{"compound": "Al1 C1 La2 Y1", "space_group": "P4/mmm, no. 123", "method": "r²SCAN", "conventional cell volume [Å³]": 134.3, "number of atoms in the cell": 5}
{"compound": "BiTeCl", "space_group": "P63mc", "method": "vdW-DF-cx", "conventional cell volume [Å³]": 195.1, "number of atoms in the cell": 6, "volume per atom [Å³]": 32.52}
{"compound": "Al2TeSe", "space_group": "R3m", "method": "PBE+D3(BJ)", "conventional cell volume (hexagonal axes) [Å³]": 329.5, "number of formula units Z": 3}
{"compound": "Cl1 I1 Sr1", "space_group": "Pnma, no. 62", "method": "r2SCAN+rVV10", "conventional cell volume [Å³]": 366.7, "number of atoms in the cell": 12}
{"compound": "Ba1 Hf1 O6 Sr1 Ti1", "space_group": "Pmm2, no. 25", "method": "GGA-PBEsol", "conventional cell volume (10 atoms) [Å³]": 132.4}
{"compound": "Mo1 Ni4 Ti1", "space_group": "F4̄3m, no. 216", "method": "GGA-PBEsol", "conventional cell volume (Z = 4) [Å³]": 287.2}
{"compound": "CaMg₅(CO₃)(PO₄)₃(OH)", "space_group": "P1̄, no. 2", "method": "r2SCAN+rVV10", "conventional cell volume (Z = 2) [Å³]": 568.6}
{"compound": "wolframite-type MnMoO4", "space_group": "P2/c", "method": "r²SCAN", "conventional cell volume [Å³]": 134.0, "number of atoms in the cell": 12}
{"compound": "zinc blende BeS", "method": "GGA-PBEsol", "conventional cell volume [Å³]": 113.2, "number of formula units Z": 4, "volume per atom [Å³]": 14.15}
{"compound": "O5 Ta2", "space_group": "Pbam, no. 55", "method": "GGA-PBEsol", "conventional cell volume [Å³]": 243.7, "number of formula units Z": 2}
{"compound": "Nb1 Si1", "space_group": "Pnma, no. 62", "method": "r²SCAN", "conventional cell volume [Å³]": 122.7, "number of atoms in the cell": 8, "volume per atom [Å³]": 15.34}
{"compound": "Ba2 Cd1 O3", "space_group": "I4/mmm, no. 139", "method": "SevenNet-l3i5 (machine-learned potential)", "conventional cell volume [Å³]": 238.4, "number of formula units Z": 2}
{"compound": "Al1 La1 Zn1", "space_group": "Imm2, no. 44", "method": "SevenNet-0 (machine-learned potential)", "conventional cell volume (Z = 4) [Å³]": 281.7}
{"compound": "Ge2 Hf1 Si2 Zr1", "space_group": "C2, no. 5", "method": "GGA-PBEsol", "conventional cell volume [Å³]": 200.1, "number of formula units Z": 2}
{"compound": "F4 Na1 Y1", "space_group": "I4₁/amd, no. 141", "method": "GGA-PBE", "conventional cell volume [Å³]": 326.4, "number of formula units Z": 4, "volume per atom [Å³]": 13.60}
{"compound": "Cu3 S3 Se1 Ta1", "space_group": "R3m, no. 160", "method": "GGA-PBE", "conventional cell volume (hexagonal axes) [Å³]": 529.0, "number of formula units Z": 3}